Calculations on Zn₂P₂Se₆ (zinc phosphorus triselenide) [C2/m] with r2SCAN+rVV10 yield a mean hole mass within the layers of 0.43 mₑ.